DFT results

We ran HSE06 on trigonal CrCdTlCl6(11-20) (P312) (13.0 Å slab) and found that its surface ionization potential is 8.01 eV.
When tetragonal ordered Cd0.75Zn0.25S(102) (I-42m) is calculated with r²SCAN+rVV10, the surface ionization potential is 6.28 eV.
When orthorhombic ZrCrCuS4(001) (Imma) (Cu-terminated, with Cr2S4 beneath, from the bulk band edges) is calculated with r2SCAN, the surface ionization potential is 5.45 eV.
When monoclinic ordered Cd0.5Zn0.5Te0.5Se0.5(001) (Cc) (terminated by Zn (out of CdZn), with TeSe beneath, from the bulk band edges) is calculated with r²SCAN+rVV10, the surface ionization potential is 5.46 eV.
When 1:2 ordered perovskite barium magnesium tantalate(0001) (terminated by a half-occupied layer of Mg, with Ba beneath, from the bulk band edges) is calculated with HSE06, the surface ionization potential is 4.78 eV.
We ran r²SCAN+rVV10 on rhombohedral C12H24INaO6(11-20) (R-3) (terminated by a half-occupied layer of H6C2, with C beneath, from the bulk band edges) and found that its surface ionization potential is 4.43 eV.
We ran r2SCAN on X1-LSO(100) (O-terminated, with LuO beneath, from the bulk band edges) and found that its surface ionization potential is 6.45 eV.
We ran r2SCAN on orthorhombic ordered K0.75Li0.25Si(001) (Pnma) (terminated by 2 K, with KSi beneath, from the bulk band edges) and found that its surface ionization potential is 2.51 eV.
When monoclinic Pr4Na2O2Cl9(10-1) (P21/m) (terminated by 2 Cl, with Cl beneath, from the bulk band edges) is calculated with r2SCAN (remark: 4f levels left out), the surface ionization potential is 3.86 eV.
We ran HSE06 on rhombohedral InScO3(0001) (R-3) (In-terminated, with 3 O beneath, from the bulk band edges) and found that its surface ionization potential is 7.08 eV.
We ran r2SCAN on the (111) surface of Cu2ZnSiTe2Se2 (Fmm2) (ending in half a plane of Zn over Se, from the bulk band edges) and found that its surface ionization potential is 5.03 eV.
When monoclinic C16H12N2O5Pb(010) (C2/c) (terminated by 2 O, with 2 H beneath, from the bulk band edges) is calculated with HSE06, the surface ionization potential is 6.38 eV.
When a free-standing 2D crystal of monoclinic SnPbSSe (Pm) (2 layers thick) is calculated with HISS (remark: doubtful), the surface ionization potential is 5.50 eV.
When trigonal Ba3TeS2(10-10) (P-3m1) (terminated by Ba (out of BaS), with S (out of BaS) and BaTe beneath, from the bulk band edges) is calculated with HSE06, the surface ionization potential is 2.68 eV.
When monoclinic ordered PbSn2S1.5Se1.5(110) (P2/m) (3.6 Å slab) is calculated with r2SCAN, the surface ionization potential is 4.73 eV.
When the (0001) surface of LiGe (R-3m) is calculated with r2SCAN, the surface ionization potential is 2.67 eV.
We ran vdW-DF3-opt1 on a free-standing 2D crystal of trigonal Sc2CF2 (P-3m1) (1-layer) and found that its surface ionization potential is 5.12 eV.
When the (10-12) surface of ZnNiPdF6 (P-31c) (ending in 2 F over 2 F and ZnNi, from the bulk band edges) is calculated with r²SCAN+U, the surface ionization potential is 7.41 eV.
When rhombohedral MnBi6Se10(0001) (R-3m) (Se-terminated, with Bi, Se, Bi, Se, Se, Bi and Se beneath, from the bulk band edges) is calculated with r²SCAN+rVV10, the surface ionization potential is 5.63 eV.
We ran HSE06 on triclinic MnPO4F(10-1) (P-1) (O-terminated, with PO beneath, from the bulk band edges) and found that its surface ionization potential is 8.81 eV.
When the (001) surface of Gd2SiO5 (C2/c) (ending in Gd over O, from the bulk band edges) is calculated with HSE06, the surface ionization potential is 6.35 eV.
We ran r2SCAN on trigonal Ca2SrO3(10-12) (P-3m1) (Ca2SrO3-terminated, with Ca2SrO3 beneath, from the bulk band edges) and found that its surface ionization potential is 4.16 eV.
We ran r²SCAN+rVV10 on tetragonal ordered Hg0.4Cd0.4Zn0.2Te(001) (I-4m2) (terminated by a half-occupied layer of Hg, with Te and Hg beneath, from the bulk band edges) and found that its surface ionization potential is 4.99 eV.
We ran HSE06 on the (130) surface of Zr3WN6 (Cmc21) (ending in N over Zr and N, from the bulk band edges) and found that its surface ionization potential is 5.56 eV.